{"compound": "Zn0.1Mg0.9SiAs2", "space_group": "I-42d", "system": "random substitutional alloy", "method": "DFT-HSE06", "calculated band gap [eV]": 1.8}
{"compound": "(100) SnGaNb6 surface", "space_group": "Pm-3", "method": "DFT-r2SCAN", "remark": "on the Nb side of (100), O nearest to Nb, H to Ga", "barrier to splitting adsorbed H2O in r2SCAN [eV]": 0.21, "transition-state energy for splitting H2O in r2SCAN [eV]": -0.653}
{"compound": "BaRu2C2", "space_group": "I4/mmm", "system": "on the lattice of BaFe2C2", "method": "DFT-HSE06", "lowest optical phonon at the zone centre (negative if imaginary) [cm⁻¹]": 99.29}
{"compound": "MAX-phase GaMo2C", "method": "DFT-PBEsol", "energy of formation [eV per atom]": -0.2}
{"compound": "Cu5Mg3", "space_group": "Cmmm", "method": "DFT-r2SCAN", "wavelength (dip in reflectance) [nm]": 580, "reflectance (dip in reflectance) [%]": 60}
{"compound": "RbZnScF6", "space_group": "Imma", "method": "DFT-r2SCAN", "energy above hull [meV/atom]": 31, "cohesive energy [eV/atom]": 4.72, "density [g/cm³]": 3.45}
{"compound": "NiPdRh4", "space_group": "Amm2", "method": "DFT-PBEsol", "density of states within about 0.2 eV of the Fermi level [states/eV per atom]": 1.864, "spin polarisation near the Fermi level [%]": -3.49, "largest spin moment on one atom [μB]": 0.282}
{"compound": "orthorhombic LaInO3", "space_group": "Pnma", "system": "La 3d core level, reference: fcc lanthanum, in space group 225", "method": "DFT-r2SCAN", "initial state part of the shift [eV]": -3.28}
{"compound": "Pt3Ni4Ti", "space_group": "I4/mmm", "method": "DFT-r2SCAN", "Curie temperature [K]": 33, "mean field temperature [K]": 43, "magnon bandwidth [meV]": 257}
{"compound": "AlGaRh2Mg4", "space_group": "P-6m2", "method": "DFT-r2SCAN", "resistivity times mean free path along worst axis [×10⁻¹⁶ Ω m²]": 15.5}
{"compound": "KAlTe2", "space_group": "C2/c", "method": "r²SCAN+rVV10", "electron density of states mass [m_e]": 0.72, "effective density of conduction states at 300 K [per cm³]": 1.5e+19, "distance to the next conduction band [eV]": 0.00, "hole mass [m_e]": 1.3, "hole density of states mass [m_e]": 2.5, "effective density of valence states at 300 K [per cm³]": 1e+20}
{"compound": "Tl3Sc2PuS6", "space_group": "C2/m", "method": "DFT-HSE06", "calculated band gap [eV]": 1.8}
{"compound": "BaOHBr", "space_group": "Pnma", "method": "DFT-HSE06", "electronic permittivity": 2.99, "refractive index": 1.73, "birefringence": 0.052, "reflectance below the gap": 0.072, "electronic polarisability [Å³ per formula unit]": 8.37}
{"compound": "Ru3BaO9", "space_group": "P21/m", "method": "DFT-r2SCAN", "density [g/cm³]": 5.82}
{"compound": "CsIBr6", "space_group": "R-3m", "system": "at the lattice parameters of CsICl6", "method": "DFT-PBEsol", "remark": "without LO-TO splitting", "top optical phonon [cm⁻¹]": 190}
{"compound": "CuPt3Pd6", "space_group": "P21/m", "method": "DFT-r2SCAN", "density [g/cm³]": 14.55, "energy above competing phases [meV/atom]": 21, "cohesive energy [eV/atom]": 4.60, "states at Fermi level [per eV per atom]": 1.40}
{"compound": "largely disordered Al3Hf deposited on HfO2, with 7 O/nm² at the interface", "method": "DFT-r2SCAN", "remark": "a learned potential made the glass; this method failed its lab check", "effective work function [eV]": 3.396}
{"compound": "Au3AgTa4Zr4", "space_group": "I4mm", "method": "DFT-r2SCAN", "energy of formation [eV per atom]": -0.3}
{"compound": "Mo2Mn6P3", "space_group": "Pmmn", "method": "DFT-r2SCAN", "field gradient Vzz (Mo) [×10²¹ V/m²]": -2.83, "field gradient's asymmetry (Mo)": 0.72, "quadrupole coupling size (Mo) [MHz]": 1.50, "highest NQR line (Mo) [MHz]": 0.417}
{"compound": "CoSbTe", "space_group": "Pmn21", "method": "DFT-r2SCAN", "highest phonon energy [meV]": 33}
{"compound": "Ga-1212 (GaCu2YSr2O7)", "system": "600 K", "method": "DFT-r2SCAN", "lattice thermal conductivity within one 100 nm grain (a) [W/(m K)]": 1.2, "lattice thermal conductivity within one 100 nm grain (b) [W/(m K)]": 1.9, "lattice thermal conductivity within one 100 nm grain (c) [W/(m K)]": 2.1}
{"compound": "BiIn4", "space_group": "P-3m1", "method": "r²SCAN+rVV10", "nearest neighbours (In–In) [Å]": 3.32, "nearest neighbours (Bi–Bi) [Å]": 3.37}
{"compound": "ScPtCd", "space_group": "Cmcm", "system": "(011) surface", "method": "DFT-r2SCAN", "work function [eV]": 3.9}
{"compound": "Ca4SiO2", "space_group": "P4/nmm", "method": "DFT-r2SCAN", "volume [Å³ per atom]": 20}
{"compound": "Mg2YbSb2", "space_group": "P-3m1", "method": "r²SCAN+rVV10", "states at the Fermi level per eV per atom of its element (Yb 5d)": 0.008, "states at the Fermi level per eV per atom of its element (Yb 4f)": 0.82, "states at the Fermi level per eV per atom of its element (Sb 5s)": 0.00, "states at the Fermi level per eV per atom of its element (Sb 5p)": 0.008}
{"compound": "Ta2ZnTiLa2O2", "space_group": "P-4m2", "method": "DFT-HSE06", "lowest optical phonon at the zone centre (negative if imaginary) [cm⁻¹]": 23.33}
{"compound": "TaAlBa2O6", "space_group": "R-3m", "method": "DFT-r2SCAN", "gap slope with pressure [meV/GPa]": 6.7, "calculated gap slope with log volume [eV]": -0.94, "calculated least direct gap slope with log volume [eV]": -0.94, "hydrostatic bulk modulus [GPa]": 141}
{"compound": "TiPtO4", "space_group": "I41md", "method": "r²SCAN+SOC", "remark": "The undoped crystal's own electrons and holes change the coefficient by 10 μV/K or more up to 10¹⁹ per cm³ at 900 K, and the second set's often at heavier doping and lower temperature too. Those values hang on the gap, and on giving electrons and holes the same relaxation time. r2SCAN usually makes a gap too narrow. HSE06 gives these bands a gap of 2.34 eV", "undoped conductivity over relaxation time (600 K) [×10¹⁸ per Ω m s]": 0.00041, "undoped conductivity over relaxation time (900 K) [×10¹⁸ per Ω m s]": 0.020}
{"compound": "rutile CrO2", "space_group": "P42/mnm", "observed": "saturation moment per atom = 0.677 μB (extrapolated to 0 K)", "method": "r²SCAN+U", "net moment [μB per atom]": 0.7}
{"compound": "ZnPt6Sb", "space_group": "P4/mmm", "system": "-2.4% (001) biaxial strain", "method": "DFT-r2SCAN", "density of states within about 0.2 eV of the Fermi level [states/eV per atom]": 0.498, "energy relative to the unstrained cell [meV/atom]": 16.50, "mean in-plane stress, positive in tension [GPa]": -7.526}
{"compound": "In3CuP2Te2", "space_group": "P-4m2", "system": "N-for-Te substitution (N_Te), at the chemical potential limit most favorable to the defect", "method": "r²SCAN+rVV10 with HSE06 band edges", "remark": "further charges may be stable", "formation energy with Fermi level at valence band top (charge 0) [eV]": 2.88, "formation energy with Fermi level at valence band top (charge -1) [eV]": 3.21}
{"compound": "AgRbSe4", "space_group": "P212121", "system": "hole trapped by its own lattice distortion", "method": "r²SCAN+rVV10", "remark": "no self-trapped carrier was found", "trapping energy [eV]": 0.00}